DFT results

As2 Ba1 Pd2 [C2/m, No. 12] (under an applied pressure of 3 GPa) was studied in WC, where its enthalpy relative to the I4/mmm phase equals -14.94 meV/atom.